formula & space group & theory & ω_p [eV] & √⟨v_F²⟩ [×10⁵ m/s] & resistivity–mean free path product (ρλ) [×10⁻¹⁶ Ω m²] & minimum unscreened plasma frequency [eV] & maximum plasma energy ħω_p [eV] & resistivity–mean free path product along the best axis [×10⁻¹⁶ Ω m²] \\
\hline
Sn₅GaIn₄ & Cmmm & r²SCAN & 8.80 & 12.7 & 8.44 & 7.79 & 9.31 & 7.60 \\